DFT results

crystal & space group & system & functional & result \\
\hline
orthorhombic PbBi$_2$S$_4$ & Pnma & - & GGA-PBEsol & elastic constant C33 87.8 GPa; elastic constant C44 38.6 GPa; elastic constant C66 26.3 GPa \\
Cd5MgSe3Te3 & P3m1 & - & GGA-PBEsol & elastic constant C33 73.86 GPa; elastic constant C44 11.54 GPa; Poisson's ratio (Hill average) 0.361; longitudinal speed of sound in a polycrystal 3.410 km/s; transverse speed of sound in a polycrystal 1.589 km/s; elastic Debye temperature 169.8 K \\
rhombohedral CsRhS$_2$ & R-3m & - & r²SCAN & elastic constant C33 102.2 GPa; elastic constant C44 35.83 GPa; Poisson's ratio (Hill average) 0.264; longitudinal speed of sound in a polycrystal 4.686 km/s; transverse speed of sound in a polycrystal 2.653 km/s; elastic Debye temperature 311.1 K \\
hexagonal VTiGe & P-62m & - & GGA-PBEsol & elastic constant C33 219.5 GPa; elastic constant C44 82.02 GPa; Poisson's ratio (Hill average) 0.318; longitudinal speed of sound in a polycrystal 6.201 km/s; transverse speed of sound in a polycrystal 3.205 km/s; elastic Debye temperature 435.2 K \\
tetragonal Pb$_2$CaSbBr$_2$Cl & P4/mmm & - & HSE & elastic constant C33 70.96 GPa; elastic constant C44 10.09 GPa; Poisson's ratio (Hill average) 0.306; longitudinal speed of sound in a polycrystal 3.117 km/s; transverse speed of sound in a polycrystal 1.647 km/s; elastic Debye temperature 168.6 K \\
hexagonal LuZnGe & P6$_3$/mmc & same cell size and shape as LaZnGe & r²SCAN & elastic constant C33 69.96 GPa; elastic constant C44 18.59 GPa; Poisson's ratio (Hill average) 0.187; longitudinal speed of sound in a polycrystal 3.186 km/s; transverse speed of sound in a polycrystal 1.976 km/s; elastic Debye temperature 227.6 K \\
trigonal Co$_2$Al$_3$ & P-3m1 & - & HSE & elastic constant C33 312.6 GPa; elastic constant C44 75.34 GPa; Poisson's ratio (Hill average) 0.272; longitudinal speed of sound in a polycrystal 7.306 km/s; transverse speed of sound in a polycrystal 4.089 km/s; elastic Debye temperature 574.0 K \\
Ti$_2$InC MAX phase & - & - & B3LYP & elastic constant C33 251 GPa; elastic constant C44 83.0 GPa; elastic constant C66 113 GPa \\